[MACE-MPA-0 (machine-learned potential)] intermetallic TaTi5Fe2 in P-4m2, #115 (remark: doubtful: the cell and its end members may not have kept one structure): energy of mixing from Ta3Fe and Ti3Fe in the Pm-3n structure = -0.130 meV/atom